monoclinic InSe (space group C2/m), Se vacancy by DD-RSH-CAM => transition level above valence band (+2/0) 0.74 eV, transition level below conduction band (+2/0) 0.94 eV
Rb2WO4 (space group C2/m), interstitial H by r²SCAN with HSE06 band edges => transition level above valence band (+1/-1) 4.19 eV, transition level below conduction band (+1/-1) 1.98 eV
rhombohedral GeTe, Te-site Si by HSE (remark: further charges may be stable) => transition level above valence band (0/-1) 0.00 eV, transition level below conduction band (0/-1) 0.73 eV, transition level above valence band (-1/-2) 0.00 eV, transition level below conduction band (-1/-2) 0.73 eV
HoAl3(BO3)4 (space group R32), B on Al's site by HSE (remark: 4f levels left out) => transition level above valence band (0/-2) 5.94 eV, transition level below conduction band (0/-2) 1.59 eV
HgBeSe2 (space group #33), Be vacancy by HSE (remark: further charges may be stable) => transition level above valence band (+2/0) 0.49 eV, transition level below conduction band (+2/0) 1.42 eV, transition level above valence band (0/-2) 0.73 eV, transition level below conduction band (0/-2) 1.19 eV
Ag2CdSnS4 (space group #121), Ag vacancy by r²SCAN+rVV10 with HSE06 band edges => transition level above valence band (0/-1) 0.09 eV, transition level below conduction band (0/-1) 1.22 eV
HgZn3Te4 (space group #31), Te-site N, site 4b, x/a = 0.24, y/b = 0.66, z/c = 0.36 by HSE => transition level above valence band (0/-1) 0.05 eV, transition level below conduction band (0/-1) 1.59 eV
MgSn2O5 (space group #63), Sn-site Sb by HSE (remark: further charges may be stable) => transition level above valence band (+1/0) 3.55 eV, transition level below conduction band (+1/0) 0.05 eV
Ca3InP3 (space group #62), In-site Cr by HSE => transition level above valence band (+1/0) 0.24 eV, transition level below conduction band (+1/0) 1.44 eV, transition level above valence band (0/-1) 0.61 eV, transition level below conduction band (0/-1) 1.06 eV, transition level above valence band (-1/-2) 1.35 eV, transition level below conduction band (-1/-2) 0.32 eV
Ca2PtSnO6 (space group #14), Sn-site vanadium by HSE => transition level above valence band (+1/0) 0.78 eV, transition level below conduction band (+1/0) 1.98 eV, transition level above valence band (0/-1) 1.87 eV, transition level below conduction band (0/-1) 0.89 eV
cubic Y2O3 (space group Ia-3), Hf on Y's site next to N on O's site by r²SCAN (remark: Hf_Y–N_O(+5) may not be converged) => transition level above valence band (+5/+3) 0.17 eV
β-Li3PO4 (space group #31), O-site C, site 4b, x/a = 0.21, y/b = 0.69, z/c = 0.4 by HSE => transition level above valence band (-1/-2) 6.31 eV, transition level below conduction band (-1/-2) 1.70 eV
beta-Si3N4, Si-site B complexed with Si-site P by PBE0 (remark: some electrons of B_Si–P_Si(-4) may be the host's own; B_Si–P_Si(-4) may not be converged) => transition level above valence band (-2/-4) 6.00 eV
Cd3BeTe4 (space group #121), Cd-site Dy, 2a site at (0, 0, 0) by r²SCAN+rVV10 with HSE06 band edges (remark: further charges may be stable; 4f levels left out) => transition level above valence band (+1/-1) 1.97 eV, transition level below conduction band (+1/-1) 0.09 eV
2H beta-GaSe, Se vacancy by HSE => transition level above valence band (0/-1) 1.24 eV, transition level below conduction band (0/-1) 0.64 eV, transition level above valence band (-1/-2) 1.62 eV, transition level below conduction band (-1/-2) 0.26 eV
GaAs, Pt interstitial by r²SCAN with HSE06 band edges (remark: further charges may be stable) => transition level above valence band (+1/0) 0.25 eV, transition level below conduction band (+1/0) 1.10 eV